triclinic K3ReO2(CN)4 (space group P-1) by r²SCAN => averaged K self-IFC 33 N/m, averaged Re self-IFC 623 N/m, averaged C self-IFC 712 N/m, averaged O self-IFC 245 N/m, averaged N self-IFC 616 N/m